DFT results

Formula & Symmetry & System & Functional & Result \\
\hline
TiHf$_2$GeO$_8$ & Cmm2 & - & DFT (r2SCAN) & lowest optical-branch frequency at the BZ center (negative for an imaginary mode) 85.20 cm^-1; Tr(κ$_L$)/3 at room temperature 6.855 W m⁻¹ K⁻¹; average κ$_L$ at room temperature (isotopically pure) 6.880 W m⁻¹ K⁻¹ \\
La2Pt2Hg & Immm & on the lattice of La2Pt2Zn & DFT-PBEsol & lowest optical-branch frequency at the BZ center (negative for an imaginary mode) 50.41 cm^-1 \\